DFT results

MgHg5S3Se3 [P3m1, trigonal]
functional: PET-MAD-S 1.6+D3(BJ) (machine-learned potential)
unit cell volume (Z = 1): 322.6 Å³